DFT results

We ran r2SCAN with HSE06 band edges on a tin vacancy (V_Sn) in Ca2PtSnO6 (P2_1/c) (in the growth that favours it most) and found that its ΔHf (EF = E_VBM + Eg/2) is 3.53 eV. When an arsenic vacancy (V_As) in arsenic pentoxide (P2_12_12_1) (site 4a at 0.12 0.65 0.9, in equilibrium with the phases into which the crystal would decompose) is calculated with r2SCAN with HSE06 band edges (remark: further charges may be stable), the ΔHf (EF = E_VBM + Eg/2) is 8.39 eV. When a substitutional cadmium impurity at the indium site (Cd_In) in In3PO4 (P6_3) (in the growth that favours it most) is calculated with r2SCAN with HSE06 band edges (remark: further charges may be stable), the ΔHf (EF = E_VBM + Eg/2) is 0.52 eV. When a substitutional nitrogen impurity at the sulfur site (N_S) in Dy2OS2 (Pnma) (site 4c at 0.4 0.25 0.01, in the growth that favours it most) is calculated with r2SCAN with HSE06 band edges (remark: further charges may be stable), the ΔHf (EF = E_VBM + Eg/2) is 1.94 eV. We ran r2SCAN with HSE06 band edges on a native tin interstitial (Sn_i) in tetragonal perovskite strontium stannate (in the growth that favours it most) (remark: further charges may be stable) and found that its ΔHf (EF = E_VBM + Eg/2) is 3.93 eV. When a substitutional chlorine impurity at the sulfur site (Cl_S) in sulvanite-type copper tantalum sulfide (in the growth that favours it most) is calculated with r2SCAN with HSE06 band edges, the ΔHf (EF = E_VBM + Eg/2) is 1.40 eV. We ran r2SCAN+rVV10 with HSE06 band edges on a selenium vacancy (V_Se) in Ag2HgSiTe3Se (Cm) (in the growth that favours it most) (remark: further charges may be stable) and found that its ΔHf (EF = E_VBM + Eg/2) is 0.82 eV. We ran r2SCAN with HSE06 band edges on a substitutional carbon impurity at the nitrogen site (C_N) in alpha-NaFeO2-type SrHfN2 (in the growth that favours it most) (remark: further charges may be stable) and found that its ΔHf (EF = E_VBM + Eg/2) is 2.11 eV. We ran r2SCAN with HSE06 band edges on a gallium-on-silver antisite defect (Ga_Ag) in chalcopyrite silver gallium sulfide (I-42d) (in the growth that favours it most) (remark: further charges may be stable) and found that its ΔHf (EF = E_VBM + Eg/2) is 1.04 eV. When the hydrogen interstitial (H_i) in NaBS2O8 (P2/c) (in the growth that favours it most) is calculated with r2SCAN with HSE06 band edges, the ΔHf (EF = E_VBM + Eg/2) is 2.09 eV. We ran r2SCAN with HSE06 band edges on a native bismuth interstitial (Bi_i) in Ag3BiO3 (I4_1) (in equilibrium with the phases into which the crystal would decompose) (remark: further charges may be stable) and found that its ΔHf (EF = E_VBM + Eg/2) is 4.07 eV. We ran r2SCAN+rVV10 with HSE06 band edges on a substitutional phosphorus impurity at the silicon site (P_Si) in Ag2CdSiTeSe3 (Cm) (in the growth that favours it most) (remark: further charges may be stable) and found that its ΔHf (EF = E_VBM + Eg/2) is 0.82 eV. When a substitutional indium impurity at the tin site (In_Sn) in SnGeS3 (P2_1/c) (in the growth that favours it most) is calculated with r2SCAN+rVV10 with HSE06 band edges, the ΔHf (EF = E_VBM + Eg/2) is 0.70 eV. We ran r2SCAN with HSE06 band edges on a substitutional bromine impurity at the selenium site (Br_Se) in HgBeSe2 (I-42d) (in the growth that favours it most) and found that its ΔHf (EF = E_VBM + Eg/2) is 0.41 eV. We ran r2SCAN with HSE06 band edges on a substitutional magnesium impurity at the gallium site (Mg_Ga) in ordered In0.75Ga0.25N (Cm) (in equilibrium with the phases into which the crystal would decompose) and found that its ΔHf (EF = E_VBM + Eg/2) is 0.84 eV. When F on O's site in β-HfMo2O8 (C2/c) (site 8f at 0.09 0.11 0.58, in the growth that favours it most) is calculated with r2SCAN with HSE06 band edges (remark: further charges may be stable), the ΔHf (EF = E_VBM + Eg/2) is -0.04 eV. When Fe on Be's site in BeCN2 (I-4m2) (in equilibrium with the phases into which the crystal would decompose) is calculated with r2SCAN with HSE06 band edges (remark: further charges may be stable), the ΔHf (EF = E_VBM + Eg/2) is 1.11 eV. We ran r2SCAN+rVV10 with HSE06 band edges on a cesium vacancy (V_Cs) in Cs2Ba3Cu2Sb2S10 (C2/m) (in the growth that favours it most) (remark: further charges may be stable) and found that its ΔHf (EF = E_VBM + Eg/2) is 0.13 eV. When a selenium vacancy (V_Se) in CuHg2AlSe4 (I-4) (in the growth that favours it most) is calculated with r2SCAN+rVV10 with HSE06 band edges (remark: further charges may be stable), the ΔHf (EF = E_VBM + Eg/2) is 1.42 eV. We ran r2SCAN with HSE06 band edges on a silicon-on-magnesium antisite defect (Si_Mg) in chalcopyrite magnesium silicon arsenide (I-42d) (in the growth that favours it most) and found that its ΔHf (EF = E_VBM + Eg/2) is 1.58 eV. When a substitutional dysprosium impurity at the lanthanum site (Dy_La) in monoclinic lanthanum tantalate (in the growth that favours it most) is calculated with r2SCAN with HSE06 band edges (remark: further charges may be stable), the ΔHf (EF = E_VBM + Eg/2) is 0.48 eV. When a bromine vacancy (V_Br) in CuHgSeBr (Pmma) (site 2e at 0.25 0 0.05, in equilibrium with the phases into which the crystal would decompose) is calculated with r2SCAN+rVV10 with HSE06 band edges (remark: further charges may be stable), the ΔHf (EF = E_VBM + Eg/2) is 1.24 eV. We ran r2SCAN with HSE06 band edges on a substitutional magnesium impurity at the tin site (Mg_Sn) in rutile tin dioxide (P4_2/mnm) (in the growth that favours it most) and found that its ΔHf (EF = E_VBM + Eg/2) is 3.32 eV. We ran r2SCAN with HSE06 band edges on Sn on Bi's site in LaBiCu2O2Se2 (P4mm) (in the growth that favours it most) and found that its ΔHf (EF = E_VBM + Eg/2) is 1.74 eV. When a substitutional aluminum impurity at the magnesium site (Al_Mg) in clinoenstatite (magnesium metasilicate) (site 4e at 0.25 0.65 0.47, in the growth that favours it most) is calculated with r2SCAN with HSE06 band edges, the ΔHf (EF = E_VBM + Eg/2) is -0.49 eV. We ran r2SCAN with HSE06 band edges on a native sulfur interstitial (S_i) in Zn3P2S8 (P-4n2) (in the growth that favours it most) (remark: further charges may be stable) and found that its ΔHf (EF = E_VBM + Eg/2) is 1.23 eV. When a hydrogen vacancy (V_H) in collinsite (Ca2Mg(PO4)2·2H2O) (site 2i at 0.08 0.17 0.68, in the growth that favours it most) is calculated with r2SCAN with HSE06 band edges, the ΔHf (EF = E_VBM + Eg/2) is 0.04 eV. When a substitutional oxygen impurity at the sulfur site (O_S) in 6H-zinc sulfide (site 2a at 0 0 0.13, in the growth that favours it most) is calculated with r2SCAN with HSE06 band edges, the ΔHf (EF = E_VBM + Eg/2) is 0.62 eV. When Li on Zn's site in Zn2TeSe (I-42d) (in the growth that favours it most) is calculated with r2SCAN+rVV10 with HSE06 band edges, the ΔHf (EF = E_VBM + Eg/2) is 0.01 eV. We ran r2SCAN with HSE06 band edges on a substitutional nickel impurity at the calcium site (Ni_Ca) in orthorhombic dicalcium silicide (Pnma) (site 4c at 0.15 0.25 0.58, in the growth that favours it most) and found that its ΔHf (EF = E_VBM + Eg/2) is 2.00 eV. We ran r2SCAN with HSE06 band edges on a native selenium interstitial (Se_i) in Zn3BeSe4 (I-42m) (in the growth that favours it most) and found that its ΔHf (EF = E_VBM + Eg/2) is 2.53 eV. We ran r2SCAN+rVV10 with HSE06 band edges on a substitutional fluorine impurity at the sulfur site (F_S) in ordered SrSe0.75S0.25 (P4/mmm) (in the growth that favours it most) (remark: further charges may be stable) and found that its ΔHf (EF = E_VBM + Eg/2) is -0.20 eV.